DFT results

compound & space group & theory & result \\
\hline
Cs2Pb2O3 & I213 & MACE-MPA-0 (machine-learned potential) & unit-cell volume 785.1 Å³; number of atoms in the cell 28 \\
Ir$_4$Sb$_4$Se$_3$S & R3, No. 146 & HSE & cell volume V (hexagonal axes) 699.3 Å³; number of formula units Z 3; volume per atom 19.42 Å³ \\